| crystal | space group | functional | longitudinal sound velocity vl (polycrystalline average) [km/s] | vt (polycrystal) [km/s] | ΘD (elastic) [K] |
|---|---|---|---|---|---|
| TaW2B | Cmcm | r2SCAN, from the elastic constants | 5.74 | 3.32 | 459 |